Calculated properties

rev-vdW-DF2 gives BaZnSb2 [P4/nmm] a cell volume of 247.9 Å³ and a number of atoms in the cell of 8.

PET-OMAD-S+D3(BJ) (machine-learned potential) gives Ba3SrH6N2Se12 [P-6] a unit cell volume (24 atoms) of 512.1 Å³.

r2SCAN+D3 predicts that SbF<sub>3</sub> [Pnma] has a unit cell volume (Z = 4) of 249.0 Å³.

PET-OMat-S (machine-learned potential) gives FeVO<sub>4</sub>-II (remark: not the ground state) a volume of the unit cell (24 atoms) of 298.8 Å³.

DFT-PBEsol gives ZrGeSb [P4/nmm] a cell volume V of 122.9 Å³ and a number of formula units Z of 2.

r2SCAN+rVV10 gives BaKrF<sub>8</sub> [P422] a unit cell volume (Z = 1) of 140.1 Å³.

DFT-PBEsol predicts that Sn13C [I-4m2] has a unit cell volume (Z = 2) of 887.4 Å³.

DFT-PBEsol gives L12 Ni3Pt [Pm-3m] a unit-cell volume (Z = 1) of 46.70 Å³ and a volume per atom of 11.67 Å³.

r2SCAN+rVV10 gives Ti5Sb3 [I4/mcm] a unit cell volume (Z = 4) of 592.1 Å³.

DFT-r2SCAN gives cesium magnesium hydride (Cs<sub>2</sub>MgH<sub>4</sub>) [C2/m] a unit-cell volume (28 atoms) of 663.6 Å³.

DFT-r2SCAN gives intermetallic Pt<sub>5</sub>Cu [P-62m] a cell volume of 89.10 Å³ and a number of atoms in the cell of 6.

rSCAN predicts that RuSbP [Pmn2<sub>1</sub>] has a unit cell volume (6 atoms) of 107.4 Å³ and a volume per atom of 17.91 Å³.

DFT-PBEsol predicts that In4AsSb3 [Cmmm] has a volume of the conventional unit cell of 400.3 Å³, a number of formula units Z of 2 and a volume per atom of 25.02 Å³.

DFT-PBEsol predicts that intermetallic Mg<sub>2</sub>CdPt<sub>3</sub>Zn<sub>2</sub> [Immm] has a unit-cell volume of 245.3 Å³ and a number of atoms in the cell of 16.

PET-OMat-S (machine-learned potential) predicts that In<sub>6</sub>P<sub>4</sub>SbAs [Pm] has a unit cell volume (12 atoms) of 342.0 Å³.

SevenNet-0 (machine-learned potential) predicts that lithium thallium aluminum selenide (Li<sub>2</sub>TlAlSe<sub>4</sub>) [C2] has a cell volume V of 414.7 Å³ and a number of formula units Z of 2.

MACE-MPA-0 (machine-learned potential) predicts that BaVCoP2 [I-4m2] has a unit-cell volume of 194.3 Å³ and a number of formula units Z of 2.

rev-vdW-DF2 gives GePbCSn [R3m] a unit-cell volume (hexagonal axes, Z = 3) of 290.8 Å³.

r2SCAN+U predicts that sodium indium neptunium chloride (NaInNpCl<sub>6</sub>) [P-31c] has a unit cell volume of 579.1 Å³, a number of atoms in the cell of 18 and a volume per atom of 32.17 Å³.

PET-OMat-S (machine-learned potential) predicts that Ni<sub>2</sub>SeS [P-6m2] has a volume of the conventional unit cell of 57.60 Å³ and a number of atoms in the cell of 4.

PBE+D3 gives indium gallium aluminum oxide (In<sub>2</sub>GaAlO<sub>6</sub>) [R3] a cell volume (hexagonal axes) of 335.8 Å³ and a number of atoms in the cell of 30.

DFT-r2SCAN predicts that HfCrP [Pnma] has a cell volume V of 178.1 Å³ and a number of atoms in the cell of 12.

r2SCAN+rVV10 predicts that Tl2SnAs2O6 [P-3m1] has a unit cell volume (11 atoms) of 182.5 Å³.

DFT-r2SCAN predicts that barium platinum selenide (BaPtSe) [P6<sub>3</sub>/mmc] has a cell volume (Z = 2) of 154.6 Å³.